Compound; Space group; Method; Result
MgAl; P4/mmm, #123; PBE; unit cell volume (2 atoms) 38.49 Å³
BaSr2TiSn2O9; P3m1, #156; rigid-ion Morse (force field); "conventional cell volume 197.9 Å³; number of formula units Z 1"
rock-salt zirconium nitride; -; PBEsol; cell volume (Z = 4) 94.33 Å³
GaAlN2; P3m1, #156; PET-MAD-S 1.6 (machine-learned potential); "cell volume V 43.62 Å³; number of formula units Z 1; volume per atom 10.90 Å³"
SrCaSn2O6; P4/mmm, #123; PBEsol; "unit cell volume 132.2 Å³; number of atoms in the cell 10"
Sc3AuBe3Si2; P-6, #174; r2SCAN; "conventional cell volume 139.2 Å³; number of atoms in the cell 9; volume per atom 15.47 Å³"
IrMn; P4/mmm; r2SCAN; "unit-cell volume 27.39 Å³; number of atoms in the cell 2"
C14H20N2O4; C2/c; r²SCAN+rVV10; "volume of the unit cell 1299 Å³; number of atoms in the cell 160"
CaFeSb2O6; R3, #146; vdW-DF-C09; cell volume (hexagonal axes, 30 atoms) 397.8 Å³
BaMgF4 (barium magnesium fluoride); Cmc21, #36; PBEsol, at 300 K with vibrations, on the crystal relaxed again in that; unit-cell volume (24 atoms) 354.2 Å³
CsInTe2; C2/c, #15; vdW-DF-cx; "unit-cell volume 2723 Å³; number of formula units Z 16"
InB4N2P3; R3m, #160; rev-vdW-DF2; "cell volume V (hexagonal axes, Z = 3) 338.6 Å³; volume per atom 11.29 Å³"
rock-salt silver bromide; -; PET-MAD (a learned potential that was trained on r²SCAN), at its own relaxed structure and not DFT's; volume of the conventional unit cell (8 atoms) 194.6 Å³
Re2GaC; R3m, #160; r²SCAN+rVV10; cell volume V (hexagonal axes, 12 atoms) 148.6 Å³
VNbC2; P-6m2, #187; MACE-MPA-0 (machine-learned potential); "unit cell volume (Z = 2) 83.55 Å³; volume per atom 10.44 Å³"
Ba2InO3Cl; P4/nmm, #129; r²SCAN+rVV10; "volume of the unit cell 266.3 Å³; number of atoms in the cell 14"
C16H19NO2; P21, #4; r²SCAN+rVV10; "unit cell volume 649.0 Å³; number of formula units Z 2"
BAlSb2; Cm, #8; r2SCAN; "cell volume 160.1 Å³; number of atoms in the cell 8"
AgBeF3; C2/c, #15; r2SCAN; "volume of the conventional unit cell (Z = 8) 492.0 Å³; volume per atom 12.30 Å³"
B2 ScRh; Pm-3m, #221; PBE; unit-cell volume (2 atoms) 33.66 Å³
Li3ScAs2; P-3m1; SevenNet-l3i5 (machine-learned potential); "volume of the unit cell 98.48 Å³; number of formula units Z 1"
GaAl2P3; C222, #21; PET-MAD-S 1.6+D3(BJ) (machine-learned potential); "unit cell volume 483.6 Å³; number of formula units Z 4"
Mg2Zn3O5; R3m, #160; PET-OMat-S (machine-learned potential); "unit cell volume (hexagonal axes) 370.3 Å³; number of formula units Z 3"
Ba3NAs; P63/mmc, #194; optPBE-vdW; "conventional cell volume 309.6 Å³; number of atoms in the cell 10"
Sr6PtN; C2/m; r²SCAN+rVV10; "unit cell volume 606.4 Å³; number of formula units Z 2; volume per atom 37.90 Å³"
MgSiO3 (magnesium metasilicate); R32, #155; PET-OMAD-S (machine-learned potential); conventional cell volume (hexagonal axes, 30 atoms) 262.2 Å³
TaZrV2N4; Pmm2; HSE06; unit cell volume (8 atoms) 79.74 Å³
BeZnGe2Sb4; I-42m, #121; HSE06; "cell volume 428.8 Å³; number of atoms in the cell 16"
Cr4As3; Cm; r2SCAN; "unit-cell volume 455.6 Å³; number of formula units Z 4"
AuAg2; I4/mmm; MACE-MPA-0 (machine-learned potential); "unit cell volume 109.3 Å³; number of atoms in the cell 6; volume per atom 18.21 Å³"
HfPdAgSn; F-43m; r2SCAN; unit cell volume (Z = 4) 294.4 Å³
FeCo3; Pmm2, #25; PBEsol; "unit-cell volume (4 atoms) 42.64 Å³; volume per atom 10.66 Å³"